Crystal & Symmetry & Method & Result \\
\hline
SnGe$_3$S$_2$Se$_6$ & Pm & LDA & volume of the unit cell 257.4 Å³; number of formula units Z 1; volume per atom 21.45 Å³ \\
ReGe2 & C2/m & SevenNet-0 (machine-learned potential) & volume of the unit cell 197.0 Å³; number of atoms in the cell 12; volume per atom 16.42 Å³ \\
Rb2BaHgCl6 & P21/c & r2SCAN+rVV10 & conventional cell volume (20 atoms) 639.2 Å³ \\
Sr2CdP2 & Ibam & PBE & unit-cell volume (Z = 4) 551.8 Å³ \\
Ba$_2$NiUO$_6$ & Fm-3m & r2SCAN+U & volume of the unit cell 582.4 Å³; number of atoms in the cell 40 \\
NaBiTi2O6 & R3 & PBEsol & cell volume V (hexagonal axes) 348.5 Å³; number of atoms in the cell 30 \\
LiHgTaS4 & I-4 & r2SCAN+rVV10 & volume of the unit cell 331.7 Å³; number of formula units Z 2 \\
BAlAsSb & P3m1 & PET-MAD-S 1.6 (machine-learned potential) & volume of the unit cell (Z = 1) 83.16 Å³; volume per atom 20.79 Å³ \\
NaTlS$_2$ & R-3m & PBEsol & unit cell volume (hexagonal axes) 262.1 Å³; number of formula units Z 3; volume per atom 21.84 Å³ \\
Sr$_6$LiMgIn$_4$ & C2/m & r2SCAN & cell volume V 824.5 Å³; number of atoms in the cell 24 \\
C$_4$H$_8$N$_2$Te$_4$ & C2/m & rVV10 & conventional cell volume 593.9 Å³; number of atoms in the cell 36; volume per atom 16.50 Å³ \\
lead(II) metavanadate (PbV$_2$O$_6$) & C2/m & HSEsol & cell volume 278.4 Å³; number of atoms in the cell 18 \\
cadmium titanium oxide (CdTiO$_3$) & Cmc2$_1$ & MACE-MPA-0 (machine-learned potential) & unit-cell volume (Z = 4) 240.6 Å³ \\
Zr3ZnIn2 & P4/mmm & r2SCAN & cell volume V (Z = 1) 123.7 Å³ \\
Cu$_3$SbSe$_4$ & P-43m & PET-OMAD-S (machine-learned potential) & unit cell volume 160.1 Å³; number of atoms in the cell 8 \\
MgZnS$_2$ & Cm & PET-OMat-S (machine-learned potential) & unit-cell volume 519.7 Å³; number of formula units Z 6 \\
Sc$_3$Al$_2$GaN$_6$ & R3 & PBEsol & volume of the unit cell (hexagonal axes) 447.6 Å³; number of formula units Z 3 \\
NiAs-type vanadium monophosphide & P6$_3$/mmc & PBE & conventional cell volume 53.48 Å³; number of atoms in the cell 4 \\
MgTiCo6C2 & P4/mmm & MACE-MPA-0 (machine-learned potential) & volume of the unit cell 105.8 Å³; number of formula units Z 1 \\
SrMgSn$_2$Al & I-4m2 & PET-OMAD-S (machine-learned potential) & conventional cell volume 264.2 Å³; number of formula units Z 2 \\
Rb$_3$AlAs$_2$ & Ibam & r2SCAN+rVV10 & unit-cell volume (24 atoms) 805.4 Å³; volume per atom 33.56 Å³ \\
InGaSn4P2 & P-6m2 & PBEsol & volume of the unit cell (8 atoms) 187.1 Å³ \\
YAu2InSe5 & P-1 & r2SCAN+rVV10 & unit cell volume 1955 Å³; number of formula units Z 8 \\
HfVZn$_2$ & Imm2 & r2SCAN & unit cell volume 626.8 Å³; number of formula units Z 10; volume per atom 15.67 Å³ \\
Li4Sb & I4/m & r2SCAN+rVV10 & cell volume 179.2 Å³; number of atoms in the cell 10; volume per atom 17.92 Å³ \\
L21 Co$_2$NbAl & - & r2SCAN & cell volume (16 atoms) 208.8 Å³ \\
Ag$_2$Hg$_4$B$_2$Se$_3$S$_5$ & P1 & PBEsol & unit-cell volume 341.8 Å³; number of formula units Z 1 \\
MgZnSe$_2$ & P6$_3$mc & MACE-MPA-0+D3(BJ) (machine-learned potential) & unit cell volume 196.0 Å³; number of atoms in the cell 8; volume per atom 24.50 Å³ \\
SrPd$_2$SiP & I4mm & HSE06 & unit-cell volume 178.6 Å³; number of atoms in the cell 10 \\
MoCr$_2$Tl$_{12}$ & Cm & PBE & volume of the conventional unit cell (30 atoms) 807.3 Å³; volume per atom 26.91 Å³ \\
PtCu$_5$ & Cmmm & MEAM (force field) & volume of the conventional unit cell 148.8 Å³; number of atoms in the cell 12 \\
LiMgSn$_2$Ta$_3$WO$_{16}$ & P-42$_1$m & r2SCAN & unit cell volume (48 atoms) 552.5 Å³; volume per atom 11.51 Å³ \\